Calculated properties

MACE-MPA-0 (machine-learned potential) predicts that tetragonal Zr2InBiTe2 (P-4m2) has a unit cell volume (6 atoms) of 152.1 Å³ and a volume per atom of 25.35 Å³.
r2SCANh gives orthorhombic NaCu2NbS4 (Ama2) a volume of the unit cell of 768.6 Å³, a number of formula units Z of 4 and a volume per atom of 24.02 Å³.
PET-OMat-S (machine-learned potential) gives tetragonal ScPtCu (I4mm) a cell volume (6 atoms) of 97.40 Å³.
r2SCAN+rVV10 predicts that LiZrRuRh (F-43m) has a unit cell volume of 236.6 Å³ and a number of atoms in the cell of 16.
HSE06 gives hexagonal YPt2Ni3 (P6/mmm) a conventional cell volume of 95.09 Å³ and a number of atoms in the cell of 6.
r2SCANh gives tetragonal Ba4Zr3TiO12 (I4mm) a unit cell volume of 569.6 Å³ and a number of formula units Z of 2.
PBEsol gives orthorhombic RuGa2 (Fddd) a volume of the unit cell (24 atoms) of 332.8 Å³.
r2SCAN predicts that tetragonal SrPd2SnAs (P4/nmm) has a cell volume of 219.1 Å³, a number of formula units Z of 2 and a volume per atom of 21.91 Å³.